Simulation summary

Q: What does r²SCAN+rVV10 give for KZr2Te3 (P-6m2) (remark: the magnetic order is undecided)?
A: The total magnetic moment is 0.63 μB per formula unit.

Task: estimate the r²SCAN result for orthorhombic CeYPaO6 (Cmmm).
Answer: net magnetic moment 0.00 μB per formula unit

Q: What does r²SCAN give for rhombohedral InGeTe3 (R-3)?
A: The net moment is 0.00 μB/formula unit.

Task: estimate the r²SCAN result for triclinic LiMg6RhBe8Si16P32 (P1).
Answer: total spin moment 0.00 μB/formula unit

Task: estimate the r²SCAN result for tetragonal Ta5Fe4Ru (P4/mmm).
Answer: magnetic moment 4.64 μB/formula unit

Q: What does r²SCAN give for tetragonal Ca2CeWS6 (P4/mmm) (remark: doubtful; another spin order may be lower)?
A: The magnetic moment is 1.63 μB/formula unit.

Task: estimate the r²SCAN+U result for tetragonal ZnMnO2 (I-42d).
Answer: net magnetic moment 0.00 μB per formula unit

Task: estimate the HSE06 result for GaZr8Ge7O32 (I-4) (remark: the magnetic order is undecided).
Answer: total magnetic moment per formula unit 1.00 μB